Computed values

crystal & space group & case & theory & remark & result \\
\hline
Zn$_{2}$BeMgTe$_{4}$ & #160 & -2.4% biaxial strain in the (10-10) plane, other dimensions held & MACE-MPA-0 (machine-learned potential) & - & lowest optical phonon at the zone centre (negative if imaginary) 28.07 cm⁻¹ \\
Al$_{5}$N$_{2}$As$_{2}$Sb & #160 & - & PBEsol & - & lowest optical phonon at the zone centre (negative if imaginary) 39.24 cm⁻¹ \\
CdSiF$_{6}$ & #148 & +1% biaxial strain in the (10-10) plane & r²SCAN & - & lowest optical phonon at the zone centre (negative if imaginary) 119.1 cm⁻¹ \\
osmium disilicide & #225 & - & HSE06 & - & lowest optical phonon at the zone centre (negative if imaginary) 241.0 cm⁻¹ \\
gamma-germanium(IV) nitride & #227 & +2% uniaxial strain along [001], other dimensions held & r²SCAN & - & lowest optical phonon at the zone centre (negative if imaginary) 146.8 cm⁻¹ \\
TaLaBa$_{2}$O$_{6}$ & #148 & - & r²SCAN & - & lowest optical phonon at the zone centre (negative if imaginary) 32.68 cm⁻¹; mean electronic relative permittivity 4.312; long-wavelength refractive index (mean over directions) 2.076; birefringence (extraordinary less ordinary index) -0.026 \\
Mg2YCu2 & I4/mmm & on the lattice of Mg2YPd2 & r²SCAN & - & lowest optical phonon at the zone centre (negative if imaginary) 111.9 cm⁻¹ \\
GePTe$_{3}$ & #148 & - & PET-OMAD-S+D3(BJ) (machine-learned potential) & - & lowest optical phonon at the zone centre (negative if imaginary) -32.98 cm⁻¹ \\
CdI2-type SiS2 & P-3m1 & - & BEEF-vdW & - & lowest optical phonon at the zone centre (negative if imaginary) 225.9 cm⁻¹ \\
Au$_{3}$Ag$_{5}$ & #10 & - & EAM (force field) & - & lowest optical phonon at the zone centre (negative if imaginary) 57.04 cm⁻¹ \\
TaCrW2C3 & R3m & - & PET-OMat-S (machine-learned potential) & - & lowest optical phonon at the zone centre (negative if imaginary) 59.97 cm⁻¹ \\
Au5InSb & P4/mmm & - & PBEsol & - & lowest optical phonon at the zone centre (negative if imaginary) 41.02 cm⁻¹; resistivity from phonons at 300 K (in the basal plane) 17.78 μΩ cm; resistivity from phonons at 300 K (along c) 19.81 μΩ cm; electron-phonon coupling constant λ 0.625; electrons' mean free path at 300 K 7.069 nm \\
ordered AlAs$_{0.2}$Sb$_{0.8}$ & #160 & +3% uniaxial strain along [1-100], other dimensions held & PBEsol & - & lowest optical phonon at the zone centre (negative if imaginary) 37.68 cm⁻¹ \\
CsInTe2 & Ama2 & - & PET-OMAD-S (machine-learned potential) & - & lowest optical phonon at the zone centre (negative if imaginary) 18.07 cm⁻¹ \\
N$_{2}$S$_{3}$O$_{2}$ & #15 & at 6 GPa & r2SCAN+D3(BJ) & - & lowest optical phonon at the zone centre (negative if imaginary) 57.73 cm⁻¹ \\
ordered Ti$_{0.5}$Zr$_{0.5}$NbSi & #107 & - & HSE06 & - & lowest optical phonon at the zone centre (negative if imaginary) 144.4 cm⁻¹ \\
CsDyO2 & R-3m & - & SevenNet-0 (machine-learned potential) & - & lowest optical phonon at the zone centre (negative if imaginary) 48.28 cm⁻¹ \\
V$_{2}$Ta Laves phase & #227 & +0.8% biaxial strain in the (111) plane & PBEsol & - & lowest optical phonon at the zone centre (negative if imaginary) 153.9 cm⁻¹ \\
InScAl3N5 & R3m & -1.2% uniaxial strain along [0001] & r²SCAN & - & lowest optical phonon at the zone centre (negative if imaginary) 70.35 cm⁻¹; mean electronic relative permittivity 5.224; long-wavelength refractive index (mean over directions) 2.286; birefringence (extraordinary less ordinary index) -0.044 \\
D022 TaAl3 & I4/mmm & +2.25% shear strain between [100] and [001] & PBEsol & - & lowest optical phonon at the zone centre (negative if imaginary) 162.7 cm⁻¹ \\
CdSrF$_{4}$ & #88 & on the lattice of SrZnF4 & PBEsol & - & lowest optical phonon at the zone centre (negative if imaginary) 57.65 cm⁻¹; mean electronic relative permittivity 2.561; long-wavelength refractive index (mean over directions) 1.600; birefringence (extraordinary less ordinary index) 0.026 \\
GaZnTi$_{2}$ & #123 & - & r²SCAN & - & lowest optical phonon at the zone centre (negative if imaginary) 153.1 cm⁻¹ \\
elpasolite CuNaK$_{2}$F$_{6}$ & - & - & SevenNet-0 (machine-learned potential) & - & lowest optical phonon at the zone centre (negative if imaginary) -34.42 cm⁻¹ \\
ordered CdSn$_{0.5}$Ge$_{0.5}$P$_{2}$ & #82 & +2.4% biaxial strain in the (100) plane & r²SCAN & - & lowest optical phonon at the zone centre (negative if imaginary) 63.05 cm⁻¹ \\
AgZrHf$_{2}$N & #123 & - & PBEsol & - & lowest optical phonon at the zone centre (negative if imaginary) 103.8 cm⁻¹ \\
AuRh$_{2}$Zr & #123 & - & HSE12s & - & lowest optical phonon at the zone centre (negative if imaginary) 119.2 cm⁻¹ \\
L10 PtNi & - & - & HSE06 & - & lowest optical phonon at the zone centre (negative if imaginary) 165.4 cm⁻¹ \\
MoW$_{2}$S$_{6}$ & #8 & - & PET-OMat-S+D3(BJ) (machine-learned potential) & - & lowest optical phonon at the zone centre (negative if imaginary) 109.6 cm⁻¹ \\
NiPtTi$_{2}$Ge$_{2}$ & #160 & - & MACE-MPA-0 (machine-learned potential) & - & lowest optical phonon at the zone centre (negative if imaginary) 91.63 cm⁻¹ \\
K$_{2}$H$_{2}$Se & #15 & - & PBEsol & - & lowest optical phonon at the zone centre (negative if imaginary) -98.24 cm⁻¹; mean electronic relative permittivity 3.516; long-wavelength refractive index (mean over directions) 1.875 \\
Ba2RuZnO6 & Fm-3m & -2% uniaxial strain along [111] & CHGNet 0.3.0 (machine-learned potential) & not the ground state & lowest optical phonon at the zone centre (negative if imaginary) -62.28 cm⁻¹ \\
barium nickelate & #186 & +2.4% uniaxial strain along [1-100] & r²SCAN & doubtful & lowest optical phonon at the zone centre (negative if imaginary) 28.00 cm⁻¹; mean electronic relative permittivity 5.498; long-wavelength refractive index (mean over directions) 2.345 \\